Na2S5 (#62) | DFT (r2SCAN) | unit cell volume 649.9 Å³ | number of atoms in the cell 28 | volume per atom 23.21 Å³
1T-NbTe2 | vdW-DF3-opt2 | conventional cell volume (3 atoms) 78.81 Å³
TiMoCu6 (#25) | AM05 | volume of the conventional unit cell (Z = 1) 97.94 Å³ | volume per atom 12.24 Å³
ZrTiHf2O8 (#71) | DFT (r2SCAN) | unit cell volume 288.6 Å³ | number of atoms in the cell 24 | volume per atom 12.02 Å³
Cs2AuTlGe4 (#59) | r2SCAN+rVV10 | conventional cell volume 541.6 Å³ | number of atoms in the cell 16
Li2SnPbBr6 (#6) | optB88-vdW | unit cell volume (10 atoms) 317.3 Å³ | volume per atom 31.73 Å³
K2O (#62) | DFT (r2SCAN) | volume of the unit cell 237.2 Å³ | number of atoms in the cell 12 | volume per atom 19.77 Å³
Zr3HfO8 (#115) | SevenNet-0 (machine-learned potential) | unit cell volume 139.5 Å³ | number of formula units Z 1 | volume per atom 11.62 Å³